## β-Cu2O7V2 (C2/c, monoclinic)
DFT (r2SCAN) results
elastic constant C11: 76.5 GPa
elastic constant C12: 53.8 GPa
elastic constant C13: 62.4 GPa
elastic constant C22: 147 GPa
elastic constant C23: 90.3 GPa
elastic constant C33: 176 GPa

## C16H14CuIN2S3 (P-1, triclinic)
r²SCAN+rVV10 results
elastic constant C24: -1.1 GPa
elastic constant C25: 0.7 GPa
elastic constant C26: -5.5 GPa
elastic constant C34: -0.7 GPa
elastic constant C35: 0.2 GPa
elastic constant C36: -1.4 GPa

## Ba3O2P2S6 (P-3m1, trigonal)
r²SCAN+rVV10 results
elastic constant C11: 46.0 GPa
elastic constant C12: 31.5 GPa
elastic constant C13: 23.5 GPa
elastic constant C33: 106 GPa
elastic constant C44: 20.2 GPa
elastic constant C14: -1.4 GPa

## CaBi2S4 (R-3m)
r²SCAN+rVV10 results
elastic constant C11: 97.9 GPa
elastic constant C12: 28.0 GPa
elastic constant C13: 21.1 GPa
elastic constant C33: 42.6 GPa
elastic constant C44: 19.8 GPa
elastic constant C14: 9.0 GPa

## O5SSb (P-1, triclinic)
DFT (r2SCAN) results
elastic constant C45: 24.0 GPa
elastic constant C46: -12.1 GPa
elastic constant C56: -2.8 GPa

## C10H13NaO9 (P-1, triclinic)
r²SCAN+rVV10 results
elastic constant C45: -0.5 GPa
elastic constant C46: -0.5 GPa
elastic constant C56: 0.1 GPa

## SnTe2 (P63mc)
r²SCAN+rVV10 results
elastic constant C11: 73.3 GPa
elastic constant C12: 34.0 GPa
elastic constant C13: 23.1 GPa
elastic constant C33: 29.5 GPa
elastic constant C44: 8.2 GPa

## FeTi4(PO4)6 (P-1)
r²SCAN+U results
elastic constant C11: 152 GPa
elastic constant C12: 90.5 GPa
elastic constant C13: 86.5 GPa
elastic constant C22: 197 GPa
elastic constant C23: 94.1 GPa
elastic constant C33: 219 GPa

## Al5IrPdSr (Imm2, orthorhombic)
DFT (r2SCAN) results
elastic constant C11: 127 GPa
elastic constant C12: 54.0 GPa
elastic constant C13: 44.5 GPa
elastic constant C22: 163 GPa
elastic constant C23: 59.5 GPa
elastic constant C33: 122 GPa

## Ca2Y2Rh3 (R-3m)
DFT (r2SCAN) results
elastic constant C11: 105 GPa
elastic constant C12: 50.9 GPa
elastic constant C13: 50.2 GPa
elastic constant C33: 64.1 GPa
elastic constant C44: 38.6 GPa
elastic constant C14: 15.3 GPa

## N4ZnZr8 (I4/m, tetragonal)
DFT (r2SCAN) results
elastic constant C16: 26.8 GPa

## AsSc4Se2Te (P2/m, monoclinic)
DFT (r2SCAN) results
elastic constant C11: 141 GPa
elastic constant C12: 45.8 GPa
elastic constant C13: 54.5 GPa
elastic constant C22: 143 GPa
elastic constant C23: 56.0 GPa
elastic constant C33: 131 GPa

## As3BrO6Pb2 (P2_1/m, monoclinic)
DFT (r2SCAN) results
elastic constant C44: 8.3 GPa
elastic constant C55: 9.2 GPa
elastic constant C66: 13.3 GPa
elastic constant C15: -4.4 GPa
elastic constant C25: -1.7 GPa
elastic constant C35: -4.7 GPa

## O4PdS (P4_2/m, tetragonal)
DFT (r2SCAN) results
elastic constant C16: 7.6 GPa

## C6H12MnO14P2 (P-1, triclinic)
r²SCAN+U+rVV10 results
elastic constant C11: 40.7 GPa
elastic constant C12: 18.6 GPa
elastic constant C13: 22.4 GPa
elastic constant C22: 71.0 GPa
elastic constant C23: 15.4 GPa
elastic constant C33: 29.4 GPa

## ζ-MnZn13
DFT (r2SCAN) results
elastic constant C11: 145 GPa
elastic constant C12: 78.8 GPa
elastic constant C13: 60.1 GPa
elastic constant C22: 89.0 GPa
elastic constant C23: 63.9 GPa
elastic constant C33: 137 GPa

## Cu3GeO4 (Cm, monoclinic)
DFT (r2SCAN) results
elastic constant C11: 98.4 GPa
elastic constant C12: 67.7 GPa
elastic constant C13: 82.6 GPa
elastic constant C22: 275 GPa
elastic constant C23: 112 GPa
elastic constant C33: 150 GPa

## La2Nb2N5 (C2/m)
DFT (r2SCAN) results
elastic constant C11: 272 GPa
elastic constant C12: 128 GPa
elastic constant C13: 61.2 GPa
elastic constant C22: 369 GPa
elastic constant C23: 129 GPa
elastic constant C33: 146 GPa

## Gd2Tl (P6_3/mmc, hexagonal)
DFT (r2SCAN) results
elastic constant C11: 90.9 GPa
elastic constant C12: 51.4 GPa
elastic constant C13: 27.0 GPa
elastic constant C33: 93.7 GPa
elastic constant C44: 30.5 GPa

## Co2Ni4Zn (C2/m, monoclinic)
DFT (r2SCAN) results
elastic constant C44: 125 GPa
elastic constant C55: 77.8 GPa
elastic constant C66: 136 GPa
elastic constant C15: -46.6 GPa
elastic constant C25: 12.4 GPa
elastic constant C35: 37.3 GPa

## Sc2Se3 (Fddd, orthorhombic)
DFT (r2SCAN) results
elastic constant C44: 31.9 GPa
elastic constant C55: 39.4 GPa
elastic constant C66: 33.6 GPa

## Sr3AgGa2 (Cmmm)
DFT (r2SCAN) results
elastic constant C11: 62.0 GPa
elastic constant C12: 11.5 GPa
elastic constant C13: 24.4 GPa
elastic constant C22: 61.9 GPa
elastic constant C23: 22.5 GPa
elastic constant C33: 52.7 GPa

## TeTi (Pnma, orthorhombic)
DFT (r2SCAN) results
elastic constant C11: 111 GPa
elastic constant C12: 40.5 GPa
elastic constant C13: 38.7 GPa
elastic constant C22: 91.9 GPa
elastic constant C23: 10.5 GPa
elastic constant C33: 94.0 GPa

## O5SiVZn (P-1, triclinic)
r²SCAN+U results
elastic constant C45: 14.3 GPa
elastic constant C46: 1.4 GPa
elastic constant C56: 19.9 GPa

## Ag9Au2Zn (P4/mmm)
DFT (r2SCAN) results
elastic constant C11: 133 GPa
elastic constant C12: 99.3 GPa
elastic constant C13: 102 GPa
elastic constant C33: 131 GPa
elastic constant C44: 44.4 GPa
elastic constant C66: 42.4 GPa

## SrYScTe4 (P2/m)
r²SCAN+rVV10 results
elastic constant C11: 79.7 GPa
elastic constant C12: 19.9 GPa
elastic constant C13: 23.8 GPa
elastic constant C22: 73.6 GPa
elastic constant C23: 19.2 GPa
elastic constant C33: 51.9 GPa

## BiPd3 (Pmma, orthorhombic)
DFT (r2SCAN) results
elastic constant C44: 28.3 GPa
elastic constant C55: 22.8 GPa
elastic constant C66: 28.5 GPa

## Ga2SSe2 (Cc, monoclinic)
DFT (r2SCAN) results
elastic constant C11: 54.0 GPa
elastic constant C12: 21.1 GPa
elastic constant C13: 14.3 GPa
elastic constant C22: 68.3 GPa
elastic constant C23: 18.8 GPa
elastic constant C33: 108 GPa

## CaGaZn3 (I4mm, tetragonal)
DFT (r2SCAN) results
elastic constant C11: 111 GPa
elastic constant C12: 24.4 GPa
elastic constant C13: 53.3 GPa
elastic constant C33: 100 GPa
elastic constant C44: 31.6 GPa
elastic constant C66: 26.1 GPa

## Ba5GaI5 (C2/m)
r²SCAN+rVV10 results
elastic constant C44: 3.8 GPa
elastic constant C55: 11.3 GPa
elastic constant C66: 5.2 GPa
elastic constant C15: -6.4 GPa
elastic constant C35: 3.6 GPa

## CaGa6Rh (P4/mmm, tetragonal)
DFT (r2SCAN) results
elastic constant C11: 129 GPa
elastic constant C12: 39.7 GPa
elastic constant C13: 67.2 GPa
elastic constant C33: 124 GPa
elastic constant C44: 30.0 GPa
elastic constant C66: 28.4 GPa

## C10H15N5O4 (P2_1, monoclinic)
r²SCAN+rVV10 results
elastic constant C11: 25.5 GPa
elastic constant C12: 14.3 GPa
elastic constant C13: 20.1 GPa
elastic constant C22: 35.4 GPa
elastic constant C23: 15.1 GPa
elastic constant C33: 31.6 GPa